DFT results

Calculations on Zn(N3)2 (P21/c) with r²SCAN+rVV10 yield a Δa/a (%) per 1% ΔV/V of 0.20, a Δb/b (%) per 1% ΔV/V of 0.45 and a percent expansion of the c axis for 1% volume expansion of 0.42.

With r²SCAN+rVV10, we obtain for 2H-WS2 (P63/mmc) a Δa/a (%) per 1% ΔV/V of 0.07 and a percent expansion of the c axis for 1% volume expansion of 0.86.

Calculations on B-Ta2O5 (C2/c) with r2SCAN yield a Δa/a (%) per 1% ΔV/V of 0.21, a Δb/b (%) per 1% ΔV/V of 0.35 and a percent expansion of the c axis for 1% volume expansion of 0.31.

With r2SCAN, we obtain for Ga₂Ge₂O₇ (P2₁/c, monoclinic) a Δa/a (%) per 1% ΔV/V of 0.21, a Δb/b (%) per 1% ΔV/V of 0.32 and a percent expansion of the c axis for 1% volume expansion of 0.52.

With r2SCAN, we obtain for LaNb4O6 (P4/mmm) (remark: In frozen waves, with the same functional and other k-points, the mode nearest to the one at 116 cm⁻¹ lies at 137, so that frequency is doubtful) a Δa/a (%) per 1% ΔV/V of 0.28 and a percent expansion of the c axis for 1% volume expansion of 0.43.

Calculations on EuCu2Ge2 (I4/mmm) with r2SCAN yield a Δa/a (%) per 1% ΔV/V of 0.35 and a percent expansion of the c axis for 1% volume expansion of 0.30.

Calculations on SrCu(SeO₃)₂ (C2/c, monoclinic) with r2SCAN yield a Δa/a (%) per 1% ΔV/V of 0.60, a Δb/b (%) per 1% ΔV/V of 0.22 and a percent expansion of the c axis for 1% volume expansion of 0.18.

Calculations on BaAlGeH (P3m1) with r2SCAN yield a Δa/a (%) per 1% ΔV/V of 0.24 and a percent expansion of the c axis for 1% volume expansion of 0.51.